DFT results

TaAlCo₄Mo₂ (No. 115) / r²SCAN / unit cell volume: 102.3 Å³ / number of formula units Z: 1 / volume per atom: 12.79 Å³
MgSnZn₂O₄ (No. 25) / r²SCAN / unit cell volume (Z = 1): 106.6 Å³
NiAuPd₃In (No. 187) / TM / unit cell volume: 92.24 Å³ / number of atoms in the cell: 6
Cu₂AlGaO₄ (No. 164) / GGA-PBE / unit cell volume (8 atoms): 86.42 Å³
Ge₅P₁₂S₅ (No. 6) / r²SCAN+rVV10 / unit cell volume (Z = 2): 938.5 Å³
CsBH₂F₂ (No. 44) / LDA / unit cell volume: 182.4 Å³ / number of atoms in the cell: 12 / volume per atom: 15.20 Å³
CsTaS₃ (No. 33) / r²SCAN / unit cell volume (20 atoms): 609.2 Å³ / volume per atom: 30.46 Å³
CaHfCl₆ (No. 148) / r²SCAN / unit cell volume (hexagonal axes): 644.3 Å³ / number of formula units Z: 3
wurtz-stannite MgCu₂SiS₄ / MACE-MPA-0 (machine-learned potential) / unit cell volume: 306.2 Å³ / number of formula units Z: 2
fluorite-type strontium difluoride / r²SCAN / unit cell volume (12 atoms): 193.9 Å³ / volume per atom: 16.16 Å³
FeZn6 (C2/m) / r²SCAN / unit cell volume: 393.1 Å³ / number of atoms in the cell: 28 / volume per atom: 14.04 Å³
PtSnSe (No. 31) / GGA-PBE / unit cell volume: 133.9 Å³ / number of atoms in the cell: 6
ordered Na₀.₅Li₂.₅P (No. 156) / GGA-PBEsol / unit cell volume: 128.6 Å³ / number of atoms in the cell: 8 / volume per atom: 16.08 Å³
Li₂CdSiS₂Se₂ (No. 5) / GGA-PBEsol / unit cell volume (Z = 2): 346.5 Å³ / volume per atom: 21.66 Å³
CoAg2Cu2 (Fmmm) / GGA-PBEsol / unit cell volume (Z = 4): 266.1 Å³
silver sulfobromide (No. 146) / PET-OMAD-S (machine-learned potential) / unit cell volume (hexagonal axes): 317.7 Å³ / number of formula units Z: 3
Zr₃IrNi₂Zn₃ (No. 189) / r²SCAN / unit cell volume: 143.0 Å³ / number of formula units Z: 1
BaCa₄Te₂Se₃ (No. 8) / GGA-PBEsol / unit cell volume: 592.0 Å³ / number of formula units Z: 2
BaSrBi (No. 44) / PET-OMat-S (machine-learned potential) / unit cell volume: 522.9 Å³ / number of atoms in the cell: 12 / volume per atom: 43.58 Å³
zircon-type ScAsO4 (I41/amd) / SevenNet-l3i5+D3(BJ) (machine-learned potential) / unit cell volume: 282.5 Å³ / number of formula units Z: 4
ZrTaC₂ (No. 187) / PET-OMat-S (machine-learned potential) / unit cell volume: 48.12 Å³ / number of formula units Z: 1 / volume per atom: 12.03 Å³
Sc₂Co₂Si (No. 15) / MACE-MPA-0 (machine-learned potential) / unit cell volume (20 atoms): 302.1 Å³ / volume per atom: 15.10 Å³
YCo2SiP (I4mm) / r²SCAN / unit cell volume: 141.2 Å³ / number of formula units Z: 2
In2AlGaN3Sb (Pm) / HISS / unit cell volume: 131.8 Å³ / number of formula units Z: 1